Simulation summary

DFT (r2SCAN) predicts that Al2Au3Cu3 (space group Pmmm, #47) has an ωp of 7.79 eV, a vF,rms of 11.2 ×10⁵ m/s, a ρλ of 9.31 ×10⁻¹⁶ Ω m², a lowest plasma frequency ωp of 7.57 eV, an ωp,max of 8.04 eV and a ρλ product along the best axis of 8.83 ×10⁻¹⁶ Ω m².
r2SCAN+rVV10 gives spinel MnYb2Se4 an ωp of 0.86 eV, a vF,rms of 1.12 ×10⁵ m/s, a ρλ of 95.7 ×10⁻¹⁶ Ω m² and a degree of transport spin polarisation of 70 %.
DFT (r2SCAN) predicts that Ir2La2Ca (space group P4/mbm, #127) has an ωp of 1.84 eV, a vF,rms of 3.10 ×10⁵ m/s, a ρλ of 51.2 ×10⁻¹⁶ Ω m², a lowest plasma frequency ωp of 1.72 eV, an ωp,max of 1.90 eV and a ρλ product along the best axis of 50.4 ×10⁻¹⁶ Ω m².
DFT (r2SCAN) gives ZnRhMg (space group Amm2, #38) an ωp of 4.89 eV, a vF,rms of 7.50 ×10⁵ m/s, a ρλ of 16.1 ×10⁻¹⁶ Ω m², a lowest plasma frequency ωp of 3.96 eV, an ωp,max of 6.09 eV and a ρλ product along the best axis of 10.5 ×10⁻¹⁶ Ω m².
DFT (r2SCAN) gives In3Ag8Sr3 (space group C2/m, #12) an ωp of 3.98 eV, a vF,rms of 5.90 ×10⁵ m/s, a ρλ of 19.8 ×10⁻¹⁶ Ω m², a lowest plasma frequency ωp of 3.50 eV, an ωp,max of 4.30 eV and a ρλ product along the best axis of 16.3 ×10⁻¹⁶ Ω m².
DFT (r2SCAN) gives Pd7MnSb2As2 (space group I4/mmm, #139) an ωp of 4.34 eV, a vF,rms of 6.18 ×10⁵ m/s, a ρλ of 17.5 ×10⁻¹⁶ Ω m², a lowest plasma frequency ωp of 3.03 eV, an ωp,max of 4.86 eV and a ρλ product along the best axis of 14.2 ×10⁻¹⁶ Ω m².
DFT (r2SCAN) predicts that YInGe (space group Cmcm) has an ωp of 3.76 eV, a vF,rms of 6.42 ×10⁵ m/s, a ρλ of 24.0 ×10⁻¹⁶ Ω m², a lowest plasma frequency ωp of 3.17 eV, an ωp,max of 4.29 eV and a ρλ product along the best axis of 17.2 ×10⁻¹⁶ Ω m².
DFT (r2SCAN) predicts that Mn4VHf (space group R3m, #160) has an ωp of 3.43 eV, a vF,rms of 3.03 ×10⁵ m/s, a ρλ of 13.5 ×10⁻¹⁶ Ω m², a lowest plasma frequency ωp of 3.25 eV, an ωp,max of 3.75 eV and a ρλ product along the best axis of 11.2 ×10⁻¹⁶ Ω m².
DFT (r2SCAN) predicts that GaNb6C4 (space group Cmcm, #63) has an ωp of 3.02 eV, a vF,rms of 3.63 ×10⁵ m/s, a ρλ of 21.3 ×10⁻¹⁶ Ω m², a lowest plasma frequency ωp of 2.63 eV, an ωp,max of 3.22 eV and a ρλ product along the best axis of 18.7 ×10⁻¹⁶ Ω m².
DFT (r2SCAN) gives ZnRh2Mg8 (space group C2/m, #12) an ωp of 4.61 eV, a vF,rms of 7.33 ×10⁵ m/s, a ρλ of 18.1 ×10⁻¹⁶ Ω m², a lowest plasma frequency ωp of 3.85 eV, an ωp,max of 5.16 eV and a ρλ product along the best axis of 14.8 ×10⁻¹⁶ Ω m².
DFT (r2SCAN) gives U (space group Cmcm) an ωp of 5.67 eV, a vF,rms of 3.57 ×10⁵ m/s, a ρλ of 5.77 ×10⁻¹⁶ Ω m², a lowest plasma frequency ωp of 5.46 eV, an ωp,max of 5.98 eV and a ρλ product along the best axis of 5.48 ×10⁻¹⁶ Ω m².
DFT (r2SCAN) predicts that Al3CuSc3 (space group Imm2, #44) has an ωp of 3.59 eV, a vF,rms of 3.77 ×10⁵ m/s, a ρλ of 15.5 ×10⁻¹⁶ Ω m², a lowest plasma frequency ωp of 2.46 eV, an ωp,max of 4.84 eV and a ρλ product along the best axis of 9.29 ×10⁻¹⁶ Ω m².